crystal & space group & functional & inverse range of the screening [Å⁻¹] \\
\hline
ZrTiNb2O6N2 & P-1 & a fit to the RPA's screening (on r2SCAN's bands) & 1.46 \\
Li2Sn2Te3 & P-3m1 & a fit to the RPA's screening (on r2SCAN's bands) & 1.11 \\